Simulation summary

Formula	Space group	System	Method	Remark	Result	observed
ScRuIn₂	Cmcm	-	r²SCAN	-	convex hull distance ΔE_hull 66 meV per atom; crystal binding energy relative to isolated atoms 4.16 eV/atom; density of states at the Fermi energy 0.41 per eV per atom; band-structure Sommerfeld coefficient γ_band 3.88 mJ/(mol K²); mass density 7.88 g/cc	-
Ba₃AlO₄	Pnma	-	r²SCAN	-	CV,m at 50 K 54.4 J/(mol K); CV,m at 100 K 101.6 J/(mol K); CV,m at 200 K 145.6 J/(mol K); CV,m at 298 K 166.4 J/(mol K); CV,m at 600 K 188.8 J/(mol K); CV,m at 1000 K 195.2 J/(mol K)	-
ordered Mg₀.₅Zn₀.₅Ga₃	P4/mmm	-	r²SCAN	-	convex hull distance ΔE_hull 76 meV per atom; crystal binding energy relative to isolated atoms 2.51 eV/atom; density of states at the Fermi energy 0.27 per eV per atom; band-structure Sommerfeld coefficient γ_band 2.52 mJ/(mol K²); mass density 5.67 g/cc	-
chromium titanium aluminum carbide (TiCr2AlC2)	P6₃/mmc	uniaxial [0001] strain of +1%	PBEsol+DMFT	-	Sommerfeld coefficient 17.598 mJ/(mol K²)	-
TaWV₂S₈	Pmm2	-	PBEsol+DMFT	-	Sommerfeld coefficient 30.00 mJ/(mol K²)	-
Na₂MgSiO₄	Pc	-	r²SCAN	-	S_vib(50 K) 7.2 J/(mol K); S_vib(100 K) 32.8 J/(mol K); S_vib(200 K) 92.8 J/(mol K); S_vib(298 K) 144.0 J/(mol K); S_vib(600 K) 258.4 J/(mol K); S_vib(1000 K) 354.4 J/(mol K)	-
full-Heusler Mn₂TiAl	-	-	r²SCAN	-	convex hull distance ΔE_hull 0.0 meV per atom; crystal binding energy relative to isolated atoms 3.98 eV/atom; density of states at the Fermi energy 0.47 per eV per atom; band-structure Sommerfeld coefficient γ_band 4.44 mJ/(mol K²); mass density 5.72 g/cc	-
Rh₃Pd₂PtO₆	C2/m	-	PBEsol+DMFT	-	Sommerfeld coefficient 5.17 mJ/(mol K²)	-
LaMn₂Si₂B	P4/mmm	-	r²SCAN	-	convex hull distance ΔE_hull 111 meV per atom; crystal binding energy relative to isolated atoms 4.81 eV/atom; density of states at the Fermi energy 0.30 per eV per atom; band-structure Sommerfeld coefficient γ_band 4.20 mJ/(mol K²); mass density 5.57 g/cc	-
V12Zn3Si	Pmmm	-	r²SCAN	-	convex hull distance ΔE_hull 36 meV per atom; crystal binding energy relative to isolated atoms 4.20 eV/atom; density of states at the Fermi energy 1.08 per eV per atom; band-structure Sommerfeld coefficient γ_band 40.6 mJ/(mol K²); mass density 6.48 g/cc	-
ScRuCo₂C	P4/mmm	+1% biaxial strain parallel to (001)	PBEsol+DMFT	-	Sommerfeld coefficient 17.035 mJ/(mol K²)	-
CuAu₄	I4/mmm	-	r²SCAN	-	convex hull distance ΔE_hull 1 meV per atom; crystal binding energy relative to isolated atoms 3.54 eV/atom; density of states at the Fermi energy 0.27 per eV per atom; band-structure Sommerfeld coefficient γ_band 3.20 mJ/(mol K²); mass density 17.31 g/cc; E_form (SOC) -0.029 eV/atom	-
MoSi2	P4/mmm	on the lattice of MoAl2	PBEsol+DMFT	-	Sommerfeld coefficient 4.623 mJ/(mol K²)	unstrained MoSi2 (I4/mmm): Sommerfeld coefficient 0.57 mJ/(mol K²) (low-temperature specific heat)
BaTi3(BO3)4	C2	-	r2SCAN+U	-	S_vib(50 K) 16 J/(mol K); S_vib(100 K) 68 J/(mol K); S_vib(200 K) 194 J/(mol K); S_vib(298 K) 306 J/(mol K); S_vib(600 K) 568 J/(mol K); S_vib(1000 K) 798 J/(mol K)	-
amorphous Ta₂O₅–HfO₂–SiO₂ (63.9 mol% Ta₂O₅, 27.9 mol% HfO₂, 8.2 mol% SiO₂)	-	-	r2SCAN+rVV10	a learned potential made the glass	lattice vibrational entropy at room temperature 2.38 k_B per atom; zero-point energy 73.1 meV per atom	-
BaAl3Br12	R3c	-	r2SCAN+rVV10	-	convex hull distance ΔE_hull 83 meV per atom; crystal binding energy relative to isolated atoms 3.30 eV/atom; density of states at the Fermi energy 0.78 per eV per atom; band-structure Sommerfeld coefficient γ_band 29.4 mJ/(mol K²); mass density 3.05 g/cc	-
ordered Hf₀.₅Ti₀.₅N	P4/mmm	-	r²SCAN	-	S_vib(50 K) 2.0 J/(mol K); S_vib(100 K) 9.4 J/(mol K); S_vib(200 K) 25.8 J/(mol K); S_vib(298 K) 39.8 J/(mol K); S_vib(600 K) 70.0 J/(mol K); S_vib(1000 K) 94.4 J/(mol K)	-
BaTe₆	P2₁/m	-	r2SCAN+rVV10	-	convex hull distance ΔE_hull 111 meV per atom; crystal binding energy relative to isolated atoms 2.97 eV/atom; density of states at the Fermi energy 0.27 per eV per atom; band-structure Sommerfeld coefficient γ_band 4.41 mJ/(mol K²); mass density 5.89 g/cc; E_form (SOC) -0.508 eV/atom	-
Hf2Si3	P-4m2	-	r2SCAN, harmonic	-	r2SCAN ratio of the top to the bottom of the first phonon gap (1 if gapless) 1.26; phonon zero-point energy computed with the r2SCAN functional 42.1 meV per atom; S_vib(298 K, r2SCAN) 141.0 J/(mol K)	-
Zr₃Ti₃GaSb₂	P-62m	-	r²SCAN	-	convex hull distance ΔE_hull 0.0 meV per atom; crystal binding energy relative to isolated atoms 5.06 eV/atom; density of states at the Fermi energy 0.27 per eV per atom; band-structure Sommerfeld coefficient γ_band 5.67 mJ/(mol K²); mass density 6.77 g/cc; E_form (SOC) -0.723 eV/atom	-
double perovskite LiLa₂MoO₆	-	-	r2SCAN+U	-	CV,m at 50 K 37 J/(mol K); CV,m at 100 K 90 J/(mol K); CV,m at 200 K 165 J/(mol K); CV,m at 298 K 201 J/(mol K); CV,m at 600 K 235 J/(mol K); CV,m at 1000 K 244 J/(mol K)	-
Sr₂RuAlS₆	Fm-3m	-	PBEsol+DMFT	-	Sommerfeld coefficient 31.73 mJ/(mol K²)	-
ThNi₂Zn	R-3m	-	r²SCAN	-	convex hull distance ΔE_hull 0.0 meV per atom; crystal binding energy relative to isolated atoms 4.60 eV/atom; density of states at the Fermi energy 0.50 per eV per atom; band-structure Sommerfeld coefficient γ_band 4.68 mJ/(mol K²); mass density 10.1 g/cc; E_form (SOC) -0.438 eV/atom	-
V2TaSn	Cmcm	-2.25% biaxial strain in the (001) plane	PBEsol+DMFT	-	Sommerfeld coefficient 13.092 mJ/(mol K²)	-
ZrIrPdGa	F-43m	-	r²SCAN	-	convex hull distance ΔE_hull 96 meV per atom; crystal binding energy relative to isolated atoms 5.70 eV/atom; density of states at the Fermi energy 0.50 per eV per atom; band-structure Sommerfeld coefficient γ_band 4.68 mJ/(mol K²); mass density 11.78 g/cc; E_form (SOC) -0.750 eV/atom	-
BaRh₆Bi₄	P-6m2	-	r²SCAN	-	convex hull distance ΔE_hull 100 meV per atom; crystal binding energy relative to isolated atoms 4.19 eV/atom; density of states at the Fermi energy 0.51 per eV per atom; band-structure Sommerfeld coefficient γ_band 13.1 mJ/(mol K²); mass density 11.78 g/cc; E_form (SOC) -0.156 eV/atom	-
MgRh₂CoC	P4/mmm	-	PBEsol+DMFT	-	Sommerfeld coefficient 27.060 mJ/(mol K²)	-
Pd₆PtIn	C2/m	-	r²SCAN	-	convex hull distance ΔE_hull 8 meV per atom; crystal binding energy relative to isolated atoms 4.35 eV/atom; density of states at the Fermi energy 0.98 per eV per atom; band-structure Sommerfeld coefficient γ_band 18.40 mJ/(mol K²); mass density 12.74 g/cc; E_form (SOC) -0.264 eV/atom	-
SrMg₅As₄	P-3m1	-	PET-OMAD-S (machine-learned potential)	-	lowest optical phonon frequency at Γ (imaginary shown as negative) 62.30 cm⁻¹; orientation-averaged linear thermal expansion coefficient αL(300 K) 17.37 ×10⁻⁶ K⁻¹; average Grüneisen parameter at room temperature 1.557; Cp at room temperature 238.8 J/(mol K); third-law entropy at 298.15 K 332.4 J/(mol K)	-
tetragonal praseodymium orthovanadate (PrVO4)	I4₁/amd	-	first-order quasi-harmonic phonons in HSE06 (with r2SCAN's k-mesh correction)	-	HSE06-calculated bulk modulus in the Reuss approximation at room temperature 112.7 GPa; mean linear thermal expansion coefficient from 300 to 1000 K calculated with HSE06 5.3 ×10⁻⁶ K⁻¹; coefficient of linear thermal expansion αL at room temperature, averaged over directions (HSE06 hybrid functional) 4.4 ×10⁻⁶ K⁻¹; mode-averaged Gruneisen parameter ⟨γ⟩ from HSE06 at room temperature 0.73; Cp(300 K) from HSE06 112.2 J/(mol K); (∂P/∂T)_V at room temperature (HSE06) 1.52 MPa/K	-
MnTi₃(PO₄)₆	R3	-	r2SCAN+U	-	convex hull distance ΔE_hull 74 meV per atom; density of states at the Fermi energy 0.25 per eV per atom; band-structure Sommerfeld coefficient γ_band 20.4 mJ/(mol K²); mass density 2.87 g/cc	-
Sr3Pt4Ga4	I-43m	-	r²SCAN	-	convex hull distance ΔE_hull 22 meV per atom; crystal binding energy relative to isolated atoms 4.49 eV/atom; density of states at the Fermi energy 0.31 per eV per atom; band-structure Sommerfeld coefficient γ_band 8.1 mJ/(mol K²); mass density 9.12 g/cc; E_form (SOC) -0.884 eV/atom	-